Computed values

compound & space group & functional & result \\
\hline
Au2MgO4 & I41/amd & r²SCAN+U+rVV10 & unit cell volume (28 atoms) 394.2 Å³ \\
GeSb2Se4 & R3m & LDA & unit cell volume (hexagonal axes, Z = 3) 511.8 Å³ \\
MnSb2Se5 & P21/m & r²SCAN+rVV10 & unit cell volume 824.6 Å³; number of atoms in the cell 32 \\
rock-salt CaO & - & LDA & unit cell volume (Z = 4) 105.9 Å³; volume per atom 13.24 Å³ \\